First-principles data

Compound; Symmetry; Functional; Result
Ag7CoF12; P-1; r²SCAN+U; "m_h at 13° to [001] 2.4 mₑ; m_h* (25° from b*) 3.2 mₑ; m_h* (2° from a*) 32 mₑ"
CrNaKO₄; P3m1, no. 156; DFT (r2SCAN); "hole effective mass in the ab plane 4.5 mₑ; m_h* along c 11 mₑ"